DFT results

At the HSE06 level, ordered BaSn0.25Ge0.75O3 in P1, triclinic (under biaxial strain of -2% in the (001) plane) shows a longest center-to-vertex distance in the Ge coordination polyhedron of 1.833 Å and a perpendicular strain ε⊥ along the (001) normal of 1.969 %.